First-principles data

We ran HSE06 on cubic Co₃Si (space group Pm3̄m, no. 221) and found that its calculated energy band gap is 0.00 eV. In the lab, Co3Si (phase not stated) shows a band gap of 0 eV (metallic, no gap).

We ran r2SCAN+rVV10 on SiO₂ (100) (P4₁2₁2) on a cubic ZrO₂ (110) substrate and found that its minimum interfacial distance is 1.62 Å.

When the random-alloy phase of (TaₓV₁₋ₓ)₂O₅ (x = 0.125) (space group C2/c, no. 15) is calculated with HSE06, the E_g to the CB edge at the BZ-boundary k-point (1, 0, 0) is 2.87 eV, the energy gap E_g from the VBM to the CB valley at k ≈ (0.17, 0.44, −0.08) is 3.20 eV and the E_g to the CB edge at the BZ-boundary k-point (0.5, 0.5, 0) is 3.20 eV.

We ran r²SCAN on hexagonal BaAgSn (space group P6₃/mmc, no. 194) and found that its Ba 5p electron count per atom (filled states) is 6.0, its occupied Ba 5p band center relative to the Fermi level is -13.61 eV, its Ag 4d electron count per atom (filled states) is 9.8, its occupied Ag 4d band center relative to the Fermi level is -4.65 eV, its Sn 5s electron count per atom (filled states) is 1.7 and its occupied Sn 5s band center relative to the Fermi level is -6.87 eV.

When Cr on Cu's site in TlCuThSe3 (space group Cmcm) is calculated with r2SCAN+rVV10 with HSE06 band edges, the FWHM at 300 K of the luminescence from electron capture by a centre of charge +1 is 0.33 eV.

When hexagonal Pr₅Ge₃C (space group P6₃/mcm, no. 193) is calculated with r²SCAN, the mean atoms-in-molecules (AIM) charge on Pr is 1.46 e, the mean atoms-in-molecules (AIM) charge on Ge is -1.78 e and the mean atoms-in-molecules (AIM) charge on C is -1.94 e.

When n-type conduction in rhombohedral KDyS₂ (space group R3̄m, no. 166) is calculated with r2SCAN+SOC, the thermopower S with 1e+18 carriers/cm³ at 300 K is -535 μV K⁻¹, the thermopower S with 1e+19 carriers/cm³ at 300 K is -338 μV K⁻¹, the thermopower S with 1e+20 carriers/cm³ at 300 K is -156 μV K⁻¹ and the thermopower S with 1e+21 carriers/cm³ at 300 K is -43 μV K⁻¹.

We ran SCAN on orthorhombic LaTa₂Ir₂ (space group Fmmm, no. 69) and found that its DOS near E_F (about ±0.4 eV) is 0.572 states/eV per atom.

When orthorhombic SrCaZnAs₂ (space group Cmc2₁, no. 36) (at 600 K) is calculated with r2SCAN+rVV10, the heat-carrier mean free path (median) is 9.8 nm, the median phonon group velocity (heat-carrying modes) is 2.2 km/s and the τ_median of heat-conducting phonons is 4.0 ps.

We ran r2SCAN+rVV10 on monoclinic AgVP₂S₆ (space group P2/c, no. 13) and found that its mean force-constant self-term for Ag is 23 N/m, its mean force-constant self-term for V is 145 N/m, its mean force-constant self-term for P is 366 N/m and its mean force-constant self-term for S is 156 N/m.

When K3LiPb3O8 (space group R-3m) is calculated with r²SCAN, the mean atoms-in-molecules (AIM) charge on K is 0.85 e, the mean atoms-in-molecules (AIM) charge on Li is 0.91 e, the mean atoms-in-molecules (AIM) charge on Pb is 2.03 e and the mean atoms-in-molecules (AIM) charge on O is -1.19 e.

We ran r²SCAN on monoclinic ordered GaTa₀.₅Nb₁.₅O₆ (space group C2/m, no. 12) and found that its mean atomic volume is 11.2 Å^3/atom.

We ran r²SCAN on cubic Fe₆NiGaN₂ (space group Fm3̄m, no. 225) and found that its imaginary part of the interband dielectric function at 0.5 eV is 59, its imaginary part of the interband dielectric function at 0.75 eV is 43, its imaginary part of the interband dielectric function at 1 eV is 30, its imaginary part of the interband dielectric function at 1.25 eV is 18, its imaginary part of the interband dielectric function at 1.5 eV is 22 and its imaginary part of the interband dielectric function at 2 eV is 15.

We ran HSE06 on Rb4AuBr3 (space group Cmmm) and found that its calculated energy band gap is 3.95 eV.

We ran the Bethe-Salpeter equation (on r2SCAN's bands, from G0W0's gap) on tetragonal Ti₃GeO₈ (space group P4̄m2, no. 115) (gap: G0W0) and found that its calculated lowest dipole-allowed excitonic transition energy (using the G_0W_0 gap) is 4.17 eV.

When BaW2O4 (space group I41/amd) is calculated with r²SCAN, the density is 10.50 g/cc, the average distance from each atom to its closest neighbor is 2.204 Å, the unit-cell parameter a is 5.547 Å, the unit cell dimension c is 11.70 Å and the average nearest-neighbor distance at the 6-coordinate W site is 2.143 Å.

When tetragonal ScMnFeC₂ (space group I4̄m2, no. 119) is calculated with r²SCAN, the density is 5.86 g/cc.

We ran SCAN+rVV10 on tetragonal LaAg₂Si₂ (space group I4/mmm, no. 139) and found that its E_f is -0.51 eV atom⁻¹.

When GeAs (space group I4mm) is calculated with r2SCAN+rVV10, the DOS near E_F (about ±0.4 eV) is 0.237 states/eV per atom.

When monoclinic CdInO(AsO₄) (space group C2/c, no. 15) is calculated with r²SCAN, the mean Cd Bader volume is 15.7 Å³, the mean In Bader volume is 11.6 Å³, the mean As Bader volume is 7.8 Å³ and the mean O Bader volume is 14.4 Å³.

When monoclinic Tl₂BaRuF₈ (space group P2/m, no. 10) is calculated with r²SCAN, the Tl 6s electron count per atom (filled states) is 1.9, the occupied Tl 6s band centre relative to the VBM is -3.22 eV, the Tl 6p electron count per atom (filled states) is 0.4, the occupied Tl 6p band centre relative to the VBM is -4.12 eV, the Ba 5p electron count per atom (filled states) is 5.9 and the occupied Ba 5p band centre relative to the VBM is -11.31 eV.

When cubic ErPdBi (space group F4̄3m, no. 216) is calculated with revTPSS, the elastic stiffness constant C33 is 145 GPa, the elastic stiffness constant C44 is 44.4 GPa and the elastic stiffness constant C66 is 44.4 GPa.

We ran r²SCAN on Na3DyY2S6 (space group C2/m) (remark: 4f levels left out) and found that its calculated energy band gap is 2.69 eV.

When rhombohedral Y₃Ir₇Ga₂ (space group R3̄m, no. 166) is calculated with r²SCAN, the Y 4d electron count per atom (filled states) is 2.1, the occupied Y 4d band center relative to the Fermi level is -2.86 eV, the Ir 5d electron count per atom (filled states) is 7.9, the occupied Ir 5d band center relative to the Fermi level is -3.08 eV, the Ga 4s electron count per atom (filled states) is 1.1 and the occupied Ga 4s band center relative to the Fermi level is -7.52 eV.